| compound | symmetry | experiment | theory | entropy at 298.15 K [J/(mol K)] |
|---|---|---|---|---|
| BaAgSb | No. 194 | - | PBEsol | 142.89 |
| WC-type TaC | P-6m2 | TaC (Fm-3m): standard entropy 10.1 cal/(mol K) (S(298.15 K) - S(0 K)) | PBEsol | 45.60 |